crystal, space group, theory, result
Au2InAl3, Fmm2, MACE-MPA-0 (machine-learned potential), unit cell volume 456.1 Å³; number of formula units Z 4; volume per atom 19.01 Å³
Heusler MgNi2In, -, PBEsol, volume of the unit cell (Z = 4) 226.8 Å³
OsRuAl4, C2/m, PBEsol, unit cell volume (12 atoms) 164.8 Å³; volume per atom 13.73 Å³
lanthanum oxysulfate (La2O2(SO4)), C2/c, PBE+D3, unit cell volume 494.3 Å³; number of formula units Z 4
CaGaP, P4/nmm, MS-B86bl, unit-cell volume 144.1 Å³; number of atoms in the cell 6; volume per atom 24.01 Å³
ScMoO4F, C2/m, r2SCAN, unit cell volume (Z = 4) 465.9 Å³; volume per atom 16.64 Å³
RaMgGeTe4, I-4, HSE06+D3, conventional cell volume (Z = 2) 495.6 Å³
Ru3Co2RhAl6, Cmmm, AM05, volume of the conventional unit cell (Z = 2) 302.0 Å³
Rb2BeO2, I4/mmm, MACE-MPA-0 (machine-learned potential), unit cell volume (10 atoms) 220.1 Å³
HfTaGe, P4/nmm, PET-OMat-S (machine-learned potential), unit cell volume 110.7 Å³; number of formula units Z 2; volume per atom 18.46 Å³
NaLaTiO4, P4/nmm, r2SCAN, unit cell volume 185.1 Å³; number of atoms in the cell 14; volume per atom 13.22 Å³
CuNi2Ti3(PO4)6, P1, r2SCAN+U, cell volume (Z = 1) 429.5 Å³; volume per atom 11.93 Å³
2H delafossite copper indium oxide, -, r2SCAN, unit cell volume (8 atoms) 109.4 Å³
Pb4S3Se, P4/mmm, PBEsol, volume of the conventional unit cell 211.2 Å³; number of formula units Z 1
CaPbTe2, R-3m, optB86b-vdW, "volume of the conventional unit cell (hexagonal axes, 12 atoms) 400.3 Å³; volume per atom 33.36 Å³"
niobium diselenide (NbSe2), P-3m1, r2SCAN+D4, unit cell volume (Z = 4) 271.3 Å³; volume per atom 22.61 Å³
HfSnS4, C2/m, r2SCAN+D3(BJ), volume of the conventional unit cell (12 atoms) 273.7 Å³
Li3BO3, R3m, r2SCAN, "conventional cell volume (hexagonal axes, 21 atoms) 183.5 Å³; volume per atom 8.740 Å³"
2H-tin disulfide, -, r2SCAN+D3(BJ), conventional cell volume 69.04 Å³; number of formula units Z 1; volume per atom 23.01 Å³
cadmium selenide (CdSe), Fm-3m, r2SCAN, volume of the unit cell 184.7 Å³; number of formula units Z 4; volume per atom 23.09 Å³
C12H12N2S2, P-1, HSE06+D3, unit cell volume (Z = 1) 292.5 Å³; volume per atom 10.45 Å³
Ca2FePt4Ge3, P-4m2, r2SCAN, unit cell volume 183.6 Å³; number of atoms in the cell 10
RbK5O3, P4/nmm, r2SCAN, conventional cell volume (18 atoms) 391.1 Å³
La2Sb4O8BrCl, I4/mmm, SevenNet-0+D3(BJ) (machine-learned potential), unit cell volume (32 atoms) 535.4 Å³; volume per atom 16.73 Å³